Simulation summary

ZrVMo2N4 (space group P2/m), P2/m site ordering, fraction of unlike pairs = 22% by HSE (remark: doubtful: it includes the strain energy of another functional's geometry) => energy relative to the P2/m order with 44% unlike pairs 8.445 meV/atom